Computed values

Task: estimate the r2SCAN+rVV10 result for AsS2 [P-1].
Answer: hole mass 19° off the bc-plane normal 0.34 m₀, effective hole mass along a direction tilted 19° from the c axis 0.96 m₀ and hole mass 3° off the (010) normal 10 m₀

Task: estimate the r2SCAN + spin-orbit coupling result for holes in the valence band of LTON (LaTiO2N) [I212121].
Answer: thermopower at 600 K for a doping level of 1e+18 cm⁻³ 682 μV/K, thermopower at 600 K for a doping level of 1e+19 cm⁻³ 484 μV/K, thermopower at 600 K for a doping level of 1e+20 cm⁻³ 287 μV/K and thermopower at 600 K for a doping level of 1e+21 cm⁻³ 102 μV/K

Q: What does r2SCAN+rVV10 give for La6AsP2S3 [C2/m]?
A: The elastic constant C44 is 80.3 GPa, the elastic constant C55 is 37.9 GPa, the elastic constant C66 is 34.2 GPa, the elastic constant C15 is 22.1 GPa, the elastic constant C25 is -10.8 GPa and the elastic constant C35 is -7.7 GPa.

Task: estimate the DFT-r2SCAN result for Pd4Hf3P3 [Pnma].
Answer: bulk modulus B0 184 GPa